Formula & Symmetry & System & Theory & Remark & Result & experimental value \\
\hline
Mg2Ti3N5 & R-3m & - & r2SCAN meta-GGA & - & density 4.49 g/cm³; energy above competing phases -2 meV/atom; cohesive energy 5.79 eV/atom; states at Fermi level 0.15 per eV per atom & - \\
Cr & Im-3m & no spin & r2SCAN meta-GGA & - & density 7.63 g/cm³; cohesive energy 3.23 eV/atom; states at Fermi level 0.585 per eV per atom & Cr (Im-3m): density 7.18 g/cm³ (293 K), cohesive energy 4.11 eV per atom (sublimation energy) \\
HfTi$_2$N$_2$ & Immm & - & r2SCAN+rVV10 & - & density 8.22 g/cm³; energy above competing phases -14 meV/atom; cohesive energy 6.96 eV/atom; states at Fermi level 0.40 per eV per atom & - \\
Cd$_2$TeO & P-4m2 & - & r2SCAN meta-GGA & - & density 6.415 g/cm³; mean distance to the nearest neighbour 2.403 Å; mean distance from Te to its 4 nearest neighbours 2.790 Å; mean distance from O to its 4 nearest neighbours 2.274 Å & - \\
Ga6AlAs4Te4 & F-43m & - & r2SCAN+rVV10 & - & density 5.31 g/cm³; energy above competing phases 73 meV/atom; cohesive energy 3.32 eV/atom; states at Fermi level 0.24 per eV per atom & - \\
InS & P63/mmc & - & r2SCAN+rVV10 & - & density 4.61 g/cm³; energy above competing phases 13 meV/atom; cohesive energy 3.55 eV/atom & InS (Pnnm): density 5.18 g/cm³ \\
amorphous In10Te57Se33 & - & - & r2SCAN+rVV10 & a learned potential made the glass & density 5.517 g/cm³; Young's modulus 21.051 GPa; mean coordination 2.640; mean bond length 2.738 Å; formation energy -0.050 eV/atom & - \\
TiW$_2$O$_7$ & Pbam & - & r2SCAN+U+rVV10 & - & density 7.35 g/cm³; energy above competing phases 130 meV/atom; states at Fermi level 0.05 per eV per atom & - \\
Ga2Si2O7 & P21/c & - & r2SCAN meta-GGA & - & density 4.24 g/cm³; energy above competing phases 32 meV/atom; cohesive energy 5.74 eV/atom & - \\
NiPt & C2/m & - & r2SCAN meta-GGA & - & density 16 g/cm³ & - \\
a-In–Zn–Zr–O (16.5 at.% In, 15.2 at.% Zn, 9.5 at.% Zr and 58.8 at.% O) & - & - & r2SCAN+rVV10 & a learned potential made the glass & density 6.02 g/cm³ & - \\
BaTe$_2$O$_4$F$_2$·H$_2$O & C2/c & - & r2SCAN+rVV10 & - & density 4.90 g/cm³; energy above competing phases 35 meV/atom; cohesive energy 4.17 eV/atom & - \\
ordered AlSb$_{0.5}$As$_{0.5}$ & P-4m2 & - & r2SCAN meta-GGA & - & density 3.995 g/cm³; mean distance to the nearest neighbour 2.536 Å; mean distance from As to its 4 nearest neighbours 2.504 Å; mean distance from Sb to its 4 nearest neighbours 2.634 Å & - \\
Cs$_2$TlCuGeTe$_4$ & P2$_1$2$_1$2$_1$ & - & r2SCAN meta-GGA & - & density 5.45 g/cm³; energy above competing phases 32 meV/atom; cohesive energy 2.86 eV/atom & - \\
a-Sn–In–O (25.5 at.% Sn, 9.4 at.% In and 65.1 at.% O) & - & - & r2SCAN+rVV10 & a learned potential made the glass & density 6.75 g/cm³ & - \\
CuNi4O5 & P-1 & - & r2SCAN+U & - & density 6.82 g/cm³ & - \\